1. Mn2Sn (I4/mmm): HISS (remark: another spin order may be lower) magnetic moment 8.19 μB/formula unit
2. PbNb2O6 (C2/m): DFT (r2SCAN) total magnetic moment per formula unit 0.00 μB
3. trigonal Cu₃LiO₈P₄Y₈ (P3̄m1): DFT (r2SCAN) total spin moment 0.00 μB per formula unit
4. La2FeZnO6 (R-3): DFT (LDA) (remark: other calculations of this phase find no net moment) total magnetic moment 2.0 μB per formula unit
5. orthorhombic Co₃Lu₂Si₅ (Ibam): revPBE M_tot per f.u. 0.29 Bohr magnetons
6. monoclinic Co₂Cu₈Pt (C2/m): DFT (PBEsol) (remark: another spin order may be lower) total spin moment 3.11 μB/formula unit
7. orthorhombic AsBrHg₂ (Pmma): r2SCAN+D4 total magnetic moment 0.00 μB per formula unit
8. tetragonal Fe₄PdPt₁₅ (P4/mmm): DFT (r2SCAN) total magnetic moment 0.00 μB per formula unit